Calculated properties

* MgTiO3 (magnesium titanium trioxide) (space group Pm-3m): SevenNet-l3i5 (machine-learned potential) cell volume V (Z = 1) 56.70 Å³
* Hf2TiNbGa2 (space group P-4m2): r²SCAN volume of the unit cell (Z = 1) 109.5 Å³
* Ta2Si2C3P2 (space group P-3m1): r²SCAN+rVV10 cell volume 116.3 Å³, number of atoms in the cell 9
* Hf2ZrTiO8 (space group P-42m): PET-OMAD-S (machine-learned potential) unit-cell volume 127.2 Å³, number of formula units Z 1
* Li2SiSe2S (space group Cmc21): r²SCAN unit cell volume (24 atoms) 526.5 Å³
* ScAuF4 (space group P4/mmm): r²SCAN+D3(BJ)-ATM unit-cell volume (Z = 1) 77.25 Å³
* orthorhombic ruthenium diboride: TM unit cell volume (6 atoms) 53.14 Å³, volume per atom 8.857 Å³
* Al2B4N3P3 (space group Cm): GGA-PBEsol unit-cell volume 309.5 Å³, number of formula units Z 2
* TiW4Si10 (space group I4/mmm): r²SCAN unit cell volume 405.3 Å³, number of formula units Z 2
* Mg6Pd8ZnCd (space group Cmmm): r²SCAN unit cell volume (32 atoms) 498.8 Å³
* TaWN2 (space group P3m1): PET-OMat-S (machine-learned potential) unit cell volume 50.27 Å³, number of formula units Z 1, volume per atom 12.57 Å³
* MoVSe4 (space group P-6m2): LDA unit cell volume (6 atoms) 113.4 Å³
* Ca2Y2BeN4 (space group P4/nmm): r²SCAN unit cell volume 259.9 Å³, number of atoms in the cell 18
* CuIrTe2 (space group P-3m1): r²SCAN+D4 cell volume V 81.20 Å³, number of atoms in the cell 4
* Sr3Ca3Pb10 (space group C2): PET-OMat-S (machine-learned potential) unit-cell volume 1048 Å³, number of formula units Z 2
* Sc6Ir3CuAg2 (space group Immm): PET-OMat-S (machine-learned potential) cell volume (24 atoms) 428.5 Å³, volume per atom 17.86 Å³
* AlSb (space group F-43m): r²SCAN+rVV10 cell volume 233.6 Å³, number of formula units Z 4
* BaWSb2 (space group I4/mmm): GGA-PBEsol cell volume V (Z = 4) 442.1 Å³, volume per atom 27.63 Å³
* Sr5Bi3Br (space group P63/mcm): r²SCAN+rVV10 unit-cell volume 623.9 Å³, number of atoms in the cell 18
* H4InNF4 (space group I4/mcm): PET-MAD-S 1.6+D3(BJ) (machine-learned potential) unit cell volume (Z = 4) 415.6 Å³
* Co5As (space group P4/mmm): r²SCAN volume of the unit cell 155.3 Å³, number of atoms in the cell 12
* GaAl2N2As (space group I-4m2): LDA volume of the unit cell 165.5 Å³, number of atoms in the cell 12, volume per atom 13.79 Å³
* HfSiC2 (space group P3m1): GGA-PBEsol cell volume V 156.4 Å³, number of atoms in the cell 12
* NaAgSiF6 (space group Pnma): r²SCAN volume of the conventional unit cell (36 atoms) 445.7 Å³
* CoNiIr3In2 (space group Aem2): r²SCAN conventional cell volume (28 atoms) 416.6 Å³
* TaVS5 (space group Pmn21): GGA-PBE unit cell volume (Z = 2) 427.2 Å³
* Ti2Cu2Co2ZnAl (space group P-4m2): r²SCAN conventional cell volume 100.9 Å³, number of formula units Z 1
* InGaAsSb (space group P3m1): GGA-PBE unit cell volume 118.8 Å³, number of atoms in the cell 4
* TiNi2Al3 (space group P-3m1): HSE unit-cell volume 80.39 Å³, number of formula units Z 1
* SrNiCuSi (space group R3m): rVV10 conventional cell volume (hexagonal axes, 12 atoms) 232.6 Å³
* La2LuAlO6 (space group P-6m2): GGA-PBE unit cell volume 151.4 Å³, number of formula units Z 1
* La2CuO4 (space group Cmce): r²SCAN unit-cell volume 381.2 Å³, number of formula units Z 4, volume per atom 13.62 Å³